{"compound": "rhombohedral GaInN₂", "space_group": "R3m", "system": "-1.5% uniaxial strain parallel to [0001]", "method": "MACE-MPA-0 (machine-learned potential)", "strain energy [meV atom⁻¹]": 2.124, "stress along the uniaxial loading direction (positive for tension) [GPa]": -3.220}
{"compound": "B2NAs", "space_group": "P-4m2", "system": "-1% biaxial strain in the (001) plane", "method": "optB86b-vdW", "strain energy [meV atom⁻¹]": 2.712, "mean in-plane stress (negative in compression) [GPa]": -4.436}
{"compound": "cubic perovskite CdCsF₃", "space_group": "Pm3̄m", "system": "biaxial ε∥ = -1%, (001) plane", "method": "LDA", "strain energy [meV atom⁻¹]": 1.682, "mean in-plane stress (negative in compression) [GPa]": -1.669}
{"compound": "zinc-blende SiC", "system": "+1% (001) biaxial strain, out-of-plane dimension fixed", "method": "Tersoff (force field)", "strain energy [meV atom⁻¹]": 3.343, "mean in-plane stress (negative in compression) [GPa]": 5.067}
{"compound": "face-centered cubic Ag", "system": "sheared by +1.5% between the [001] and [110] axes", "method": "MACE-MPA-0 (machine-learned potential)", "strain energy [meV atom⁻¹]": 0.517, "shearing stress [GPa]": 0.614}
{"compound": "NaCl-type BaS", "system": "biaxial ε∥ = -1%, (001) plane", "method": "PET-OMAD-S (machine-learned potential)", "strain energy [meV atom⁻¹]": 2.272, "mean in-plane stress (negative in compression) [GPa]": -1.170}
{"compound": "body-centered cubic Na", "system": "+1% (110) biaxial strain, out-of-plane dimension fixed", "method": "EAM (force field)", "strain energy [meV atom⁻¹]": 0.414, "mean in-plane stress (negative in compression) [GPa]": 0.164}
{"compound": "tetragonal AlGaN₂", "space_group": "P4/mmm", "system": "+2.4% (001) biaxial strain, out-of-plane dimension fixed", "method": "PBE+D3", "strain energy [meV atom⁻¹]": 16.30, "mean in-plane stress (negative in compression) [GPa]": 11.49}
{"compound": "Cu3Au-type Cu₃Pt", "system": "+1.5% (111) biaxial strain, out-of-plane dimension fixed", "method": "PBEsol", "remark": "doubtful", "strain energy [meV atom⁻¹]": 7.342}
{"compound": "trigonal MgGeN₂", "space_group": "P3m1", "system": "biaxial ε∥ = -0.5%, (0001) plane", "method": "PBE", "strain energy [meV atom⁻¹]": 0.737, "mean in-plane stress (negative in compression) [GPa]": -1.544}
{"compound": "rhombohedral HgSrO₂", "space_group": "R3̄m", "system": "biaxial ε∥ = +0.75%, (0001) plane", "method": "r²SCAN", "strain energy [meV atom⁻¹]": 0.442, "mean in-plane stress (negative in compression) [GPa]": 0.647}
{"compound": "zinc-blende CdTe", "system": "+2% (001) biaxial strain, out-of-plane dimension fixed", "method": "LDA", "strain energy [meV atom⁻¹]": 7.734, "mean in-plane stress (negative in compression) [GPa]": 1.824}
{"compound": "tetragonal B₂NP", "space_group": "I4̄2d", "system": "biaxial ε∥ = +1%, (110) plane", "method": "SevenNet-0 (machine-learned potential)", "strain energy [meV atom⁻¹]": 1.666, "mean in-plane stress (negative in compression) [GPa]": 3.135}
{"compound": "rhombohedral MgCN₂", "space_group": "R3̄m", "system": "biaxial ε∥ = -1.2%, (0001) plane", "method": "MACE-MPA-0 (machine-learned potential)", "strain energy [meV atom⁻¹]": 2.350, "mean in-plane stress (negative in compression) [GPa]": -2.769}
{"compound": "trigonal Hg₂Cd₂S₃Se", "space_group": "P3m1", "system": "biaxial ε∥ = +1%, (101̄0) plane", "method": "PBE", "strain energy [meV atom⁻¹]": 1.109, "mean in-plane stress (negative in compression) [GPa]": 0.670}
{"compound": "monoclinic SiGe", "space_group": "Cm", "system": "under uniaxial strain of +3% in the [100] direction, other dimensions fixed", "method": "PET-OMat-S (machine-learned potential)", "strain energy [meV atom⁻¹]": 8.754, "stress along the uniaxial loading direction (positive for tension) [GPa]": 4.133}
{"compound": "rock-salt LaSe", "space_group": "Fm-3m", "system": "+1.5% biaxial strain in the (001) plane, other dimensions held", "method": "PET-OMat-S (machine-learned potential)", "strain energy [meV atom⁻¹]": 7.081, "mean in-plane stress (negative in compression) [GPa]": 2.508}
{"compound": "face-centered tetragonal In", "system": "biaxial ε∥ = +1.5%, (001) plane", "method": "PET-OMAD-S (machine-learned potential)", "remark": "doubtful", "strain energy [meV atom⁻¹]": 0.234, "mean in-plane stress (negative in compression) [GPa]": 0.099}
{"compound": "hexagonal MoWS₂Se₂", "space_group": "P6̄m2", "system": "+1% uniaxial strain parallel to [11̄00]", "method": "r2SCAN+D3(BJ)", "strain energy [meV atom⁻¹]": 1.158, "stress along the uniaxial loading direction (positive for tension) [GPa]": 2.017}
{"compound": "cubic ZnTe", "system": "biaxial ε∥ = +1.6%, (001) plane", "method": "Stillinger-Weber (force field)", "strain energy [meV atom⁻¹]": 3.176, "mean in-plane stress (negative in compression) [GPa]": 1.136}
{"compound": "alpha-BeSO₄", "system": "biaxial ε∥ = +1.2%, (001) plane", "method": "LDA", "strain energy [meV atom⁻¹]": 0.036, "mean in-plane stress (negative in compression) [GPa]": 0.512}
{"compound": "marcasite FeS2", "space_group": "Pnnm", "system": "-2% biaxial strain in the (001) plane", "method": "PBE", "strain energy [meV atom⁻¹]": 12.56, "mean in-plane stress (negative in compression) [GPa]": -7.504}
{"compound": "tetragonal AlIrRuTi", "space_group": "P4mm", "system": "under uniaxial strain of +2% in the [110] direction, other dimensions fixed", "method": "r²SCAN", "strain energy [meV atom⁻¹]": 6.190, "stress along the uniaxial loading direction (positive for tension) [GPa]": 7.713}
{"compound": "ZnHgSSe", "space_group": "R3m", "system": "+1% biaxial strain in the (0001) plane", "method": "PBEsol", "strain energy [meV atom⁻¹]": 1.298, "mean in-plane stress (negative in compression) [GPa]": 1.043}
{"compound": "cubic Fe₄NiCo₃", "space_group": "Im3̄m", "system": "under uniaxial strain of -4.5% in the [001] direction, other dimensions fixed", "method": "EAM (force field)", "strain energy [meV atom⁻¹]": 14.91, "stress along the uniaxial loading direction (positive for tension) [GPa]": -9.552}
{"compound": "anatase TiO₂", "system": "+2% (001) biaxial strain, out-of-plane dimension fixed", "method": "GFN1-xTB (tight binding)", "strain energy [meV atom⁻¹]": 8.581, "mean in-plane stress (negative in compression) [GPa]": 6.353}
{"compound": "GaAlP2", "space_group": "P3m1", "system": "-1% uniaxial strain along [1-100]", "method": "PET-OMAD-S (machine-learned potential)", "strain energy [meV atom⁻¹]": 0.806, "stress along the uniaxial loading direction (positive for tension) [GPa]": -1.216}
{"compound": "wurtzite LiI", "system": "sheared by +3% between the [112̄0] and [0001] axes", "method": "PBEsol", "strain energy [meV atom⁻¹]": 0.380, "shearing stress [GPa]": 0.127}
{"compound": "rutile SnO2", "space_group": "P42/mnm", "system": "+1.5% biaxial strain in the (001) plane", "method": "PBEsol", "strain energy [meV atom⁻¹]": 4.401, "mean in-plane stress (negative in compression) [GPa]": 4.088}
{"compound": "hexagonal AuScGe", "space_group": "P6₃mc", "system": "biaxial ε∥ = -1.5%, (0001) plane", "method": "PET-OMat-S (machine-learned potential)", "strain energy [meV atom⁻¹]": 6.812, "mean in-plane stress (negative in compression) [GPa]": -3.896}
{"compound": "Ge5Si", "space_group": "P3m1", "system": "+2.25% biaxial strain in the (11-20) plane", "method": "PET-OMAD-S (machine-learned potential)", "strain energy [meV atom⁻¹]": 10.12, "mean in-plane stress (negative in compression) [GPa]": 3.121}
{"compound": "zinc-blende ZnS", "system": "-3% (001) biaxial strain, out-of-plane dimension fixed", "method": "PBE", "strain energy [meV atom⁻¹]": 18.63, "mean in-plane stress (negative in compression) [GPa]": -5.209}